Simulation summary

The (010) surface of CuVO3 [Cm] (7.8 Å film) was studied in PBEsol, where its conduction band minimum below the vacuum level equals 4.94 eV.
The (100) surface of Y2MnSe4 [Fd-3m] (ending in half a plane of Mn over Y2Se4, from the bulk band edges) was studied in HSE06, where its conduction band minimum below the vacuum level equals 3.93 eV.
The (0001) facet of ordered W0.5Mo0.5Se2 [P-3m1, no. 164] (outermost layer Se, subsurface W, Se, Se and Mo, from the bulk band edges) was studied in r2SCAN+rVV10, where its conduction band minimum below the vacuum level equals 4.09 eV.
The (11-20) surface of wurtsalt ZnZrN2 [P3m1] (6.5 Å film) was studied in r2SCAN+rVV10, where its conduction band minimum below the vacuum level equals 2.09 eV.
Within r2SCAN, the (010) surface of marcasite-type RuP2 [Pnnm] (ending in P over Ru, from the bulk band edges) is found to have a conduction band minimum below the vacuum level of 5.25 eV.
Within HSE06, the (010) facet of Li1 Na1 Te1 [Pnma, no. 62] (4.6 Å thick) is found to have a conduction band minimum below the vacuum level of 2.01 eV.
The (101) facet of Cd2 Mg2 Se3 Te1 [C2, no. 5] (outermost layer Mg, subsurface Cd2TeSe3, from the bulk band edges) was studied in r2SCAN+rVV10, where its conduction band minimum below the vacuum level equals 4.17 eV.
The (110) surface of NaGe2VO6 [C2/c] (ending in GeO over O, from the bulk band edges) was studied in r2SCAN+U, where its conduction band minimum below the vacuum level equals 4.04 eV.
The (01-18) facet of ordered Ga0.5Al0.5Sb [R3m, no. 160] (outermost layer GaAlSb2, subsurface GaAlSb2, from the bulk band edges) was studied in r2SCAN+rVV10, where its conduction band minimum below the vacuum level equals 4.14 eV.
The (110) facet of Cd2 O1 S1 [I-42d, no. 122] (outermost layer Cd, subsurface OS, from the bulk band edges) was studied in r2SCAN, where its conduction band minimum below the vacuum level equals 5.36 eV.
The (10-10) facet of 1:2 ordered perovskite barium magnesium tantalate (outermost layer a half-occupied layer of BaMgO, subsurface 2 O, from the bulk band edges) was studied in HSE06, where its conduction band minimum below the vacuum level equals 0.77 eV.
Within HSE06, the (010) surface of Na3Y(CO3)3 [Ama2] (ending in O over O and NaCO, from the bulk band edges) is found to have a conduction band minimum below the vacuum level of 0.40 eV.
The (100) surface of InAl2NP2 [Imm2] (5.6 Å film) was studied in SG4, where its conduction band minimum below the vacuum level equals 4.38 eV.
Within r2SCAN, the (001) surface of Rb4B9S9 [P-1] (ending in Rb over S, from the bulk band edges) is found to have a conduction band minimum below the vacuum level of 0.90 eV.
The (100) facet of Bi2 O5 Sr2 [P21/m, no. 11] (outermost layer O, subsurface Bi, from the bulk band edges) was studied in r2SCAN, where its conduction band minimum below the vacuum level equals 2.54 eV.
Within HSE06, the (102) facet of chalcopyrite silver indium diselenide [I-42d, no. 122] (outermost layer AgInSe2, subsurface AgInSe2, from the bulk band edges) is found to have a conduction band minimum below the vacuum level of 5.04 eV.
Within HSE06, the (001) facet of zirconium trisulfide (ZrS3) [P21/m, no. 11] (outermost layer 2 S, subsurface Zr, from the bulk band edges) is found to have a conduction band minimum below the vacuum level of 4.63 eV.
Within PBEsol, a sheet of ReSeTe is found to have a conduction band minimum below the vacuum level of 3.81 eV.
The (001) surface of Cu2Al2SeS3 [C2] (ending in S over Al, from the bulk band edges) was studied in HSE06, where its conduction band minimum below the vacuum level equals 3.55 eV.
Within r2SCAN, the (10-12) surface of SrMg2P2 [P-3m1] (ending in half a plane of Sr over Mg, from the bulk band edges) is found to have a conduction band minimum below the vacuum level of 1.66 eV.
Within HSE06, the (10-12) facet of As2 Sr1 Zn2 [P-3m1, no. 164] (outermost layer As, subsurface Zn, from the bulk band edges) is found to have a conduction band minimum below the vacuum level of 3.31 eV.
The (110) facet of Ag2 Ga1 In1 Se2 Te2 [C2, no. 5] (outermost layer Ag, subsurface Te, from the bulk band edges) was studied in HSE06, where its conduction band minimum below the vacuum level equals 4.44 eV.
Within PBEsol, a sheet of Bi5 S3 Sb1 Te6 (remark: doubtful) is found to have a conduction band minimum below the vacuum level of 4.49 eV.
The (001) surface of Sc2InGa2N5 [C2/m] (9.9 Å film) was studied in PBEsol, where its conduction band minimum below the vacuum level equals 4.58 eV.
Within HSE06, the (21-3) facet of O12 Y4 Zr3 [P-1, no. 2] (outermost layer Y2ZrO6, subsurface Zr, from the bulk band edges) is found to have a conduction band minimum below the vacuum level of 0.70 eV.
Within HSE06, the (111) facet of fluorite thoria (outermost layer O, subsurface Th, from the bulk band edges) is found to have a conduction band minimum below the vacuum level of 0.86 eV.
The (101) surface of MnNbF6 [P-1] (ending in F over 2 F, from the bulk band edges) was studied in HSE06, where its conduction band minimum below the vacuum level equals 3.92 eV.
Within HSE06, the (110) facet of rock-salt barium monoxide [Fm-3m, no. 225] (outermost layer a half-occupied layer of BaO, subsurface BaO, from the bulk band edges) is found to have a conduction band minimum below the vacuum level of 0.46 eV. In the lab, BaO (Fm-3m) shows a surface electron affinity of 0.6 eV (approximate, oxide cathode, photoemission and absorption thresholds).
Within r2SCAN+rVV10, the (101) facet of Bi1 S3 Sb1 [Pnma, no. 62] (outermost layer S, subsurface S, from the bulk band edges) is found to have a conduction band minimum below the vacuum level of 4.89 eV.
The (11-20) facet of Cu1 Gd3 S7 Si1 [P63, no. 173] (outermost layer Gd (out of GdS), subsurface Gd, S (out of GdS) and S, from the bulk band edges) was studied in r2SCAN, where its conduction band minimum below the vacuum level equals 2.30 eV.
Within r2SCAN, the (111) facet of Mo1 O6 P1 Tl1 [Fddd, no. 70] (outermost layer O, subsurface O and TlO, from the bulk band edges) is found to have a conduction band minimum below the vacuum level of 4.90 eV.
Within PBEsol, the (110) facet of Ga4 O8 Si1 [C2/m, no. 12] (8.5 Å thick) is found to have a conduction band minimum below the vacuum level of 5.24 eV.